Calculated properties

DFT-r2SCAN predicts that Sr3Ga5 (#189) has a cell volume (Z = 1) of 210.6 Å³.
DFT-r2SCAN predicts that ScFe3C (#221) has a cell volume (5 atoms) of 60.00 Å³ and a volume per atom of 12.00 Å³.
r2SCAN+U gives crednerite CuMnO2 a cell volume (Z = 2) of 92.72 Å³.
r2SCANh gives Ca3HgTi4O12 (#11) a cell volume (Z = 2) of 444.8 Å³.
SCAN+rVV10 gives Lu3ZnN (P4/mmm) (remark: doubtful: the cell isn't fully relaxed) a cell volume (5 atoms) of 92.48 Å³.
PET-OMat-S (machine-learned potential) gives Sr2TiSnO6 (#123) a cell volume of 131.0 Å³ and a number of formula units Z of 1.
DFT-r2SCAN gives CoTiO3 (R3c) a cell volume (hexagonal axes, Z = 6) of 305.1 Å³ and a volume per atom of 10.17 Å³.
r2SCAN+SOC gives MoRu3 (I4/mmm) a cell volume of 112.3 Å³, a number of atoms in the cell of 8 and a volume per atom of 14.04 Å³.